First-principles data

We ran evGW0 from r²SCAN on RbHf2As3O12 (space group R-3c, No. 167) and found that its smallest direct gap from eigenvalue self-consistent GW0 is 7.85 eV.